## Sb7AlN4P4 (P3m1, no. 156)
DFT-PBEsol results
cell volume V (16 atoms): 372.1 Å³

## MgCdZnS3 (Imm2, no. 44)
PET-OMAD-S (machine-learned potential) results
volume of the conventional unit cell: 264.8 Å³
number of atoms in the cell: 12

## Cs2CuInBr6 (I4/mmm, no. 139)
PET-OMat-S (machine-learned potential) results
unit cell volume (20 atoms): 704.8 Å³

## Fe2Ni3Al (Cmmm, no. 65)
DFT (r2SCAN) results
volume of the conventional unit cell: 275.0 Å³
number of formula units Z: 4
volume per atom: 11.46 Å³

## CoPd3Ge2Si2 (Pm, no. 6)
DFT (r2SCAN) results
volume of the conventional unit cell (Z = 1): 116.6 Å³

## orthorhombic lanthanum ferrite
DFT-PBE results
volume of the conventional unit cell (20 atoms): 247.8 Å³
volume per atom: 12.39 Å³

## C10H20O7 (P-1, no. 2)
r²SCAN+rVV10 results
unit cell volume: 535.0 Å³
number of formula units Z: 2

## Ba4RhI5 (C2/m)
r²SCAN+rVV10 results
unit-cell volume: 904.0 Å³
number of formula units Z: 2

## SnZrO3 (P4mm, no. 99)
DFT (r2SCAN) results
cell volume (Z = 1): 72.40 Å³
volume per atom: 14.48 Å³

## In3BAsSb3 (R3m)
MACE-MPA-0 (machine-learned potential) results
volume of the conventional unit cell (hexagonal axes): 722.3 Å³
number of formula units Z: 3

## blue gold (AuIn2)
DFT (LDA) results
conventional cell volume (Z = 4): 270.3 Å³

## ordered W0.6Mo0.4Si2 (C2/m, no. 12)
PET-MAD-S 1.6 (machine-learned potential) results
unit cell volume: 399.4 Å³
number of atoms in the cell: 30

## PtAsP (P2_13, no. 198)
DFT (r2SCAN) results
volume of the conventional unit cell (Z = 4): 201.8 Å³

## CrTiNbO6 (P-42_1m, no. 113)
DFT (r2SCAN) results
conventional cell volume: 192.6 Å³
number of formula units Z: 2

## La4FeSb2S10 (Pbcm, no. 57)
r²SCAN+D3 results
unit cell volume: 1517 Å³
number of formula units Z: 4
volume per atom: 22.31 Å³

## fluorite calcium fluoride
DFT (r2SCAN) results
cell volume: 162.0 Å³
number of atoms in the cell: 12
volume per atom: 13.50 Å³

## KFe2As2 (I4/mmm, no. 139)
DFT-PBE results
cell volume V (Z = 2): 198.6 Å³

## NaAg3S2 (Fd-3m, no. 227)
MACE-MPA-0 (machine-learned potential) results
cell volume V: 1945 Å³
number of atoms in the cell: 96

## Lu2Ge2O5 (P-3m1)
rVV10 results
unit cell volume (9 atoms): 130.8 Å³

## TaVSi2 (P2/m, no. 10)
DFT-PBEsol results
unit cell volume (Z = 1): 56.28 Å³
volume per atom: 14.07 Å³

## MgCu4Sn-type LaMgNi4
DFT (r2SCAN) results
unit cell volume: 355.0 Å³
number of formula units Z: 4

## CaPdGa (P2_1/c, no. 14)
DFT-PBEsol results
volume of the conventional unit cell: 241.5 Å³
number of formula units Z: 4

## SrCa2AlN3 (P2_1/c, no. 14)
DFT (r2SCAN) results
conventional cell volume (Z = 4): 429.5 Å³
volume per atom: 15.34 Å³

## ZrW2N3 (R32, no. 155)
DFT-PBEsol results
conventional cell volume (hexagonal axes, Z = 6): 381.3 Å³

## CoTiSbO6 (P4_2nm, no. 102)
PBE+U results
unit cell volume: 198.7 Å³
number of formula units Z: 2

## Mn2Cu3Ge3 (P63/mcm)
DFT (r2SCAN) results
unit cell volume (Z = 2): 243.2 Å³

## V4Ge2CN (P-3m1, no. 164)
DFT (r2SCAN) results
unit cell volume: 94.48 Å³
number of atoms in the cell: 8

## LaAgMgAl4 (P4/mmm, no. 123)
PET-OMAD-S (machine-learned potential) results
unit cell volume (7 atoms): 144.3 Å³

## YRu2GeAs (I4mm, no. 107)
hybrid DFT (HSE06) results
unit-cell volume: 173.0 Å³
number of atoms in the cell: 10

## Ti2GeSi (Pmn21)
DFT (r2SCAN) results
unit-cell volume (8 atoms): 122.7 Å³

## BiVO2(SeO3)2 (P2_1/c, no. 14)
vdW-DF3-opt2 results
conventional cell volume: 1316 Å³
number of atoms in the cell: 96
volume per atom: 13.71 Å³

## Mg3Rh2Cu (P4/mmm, no. 123)
hybrid DFT (HSE06) results
volume of the unit cell (Z = 1): 89.82 Å³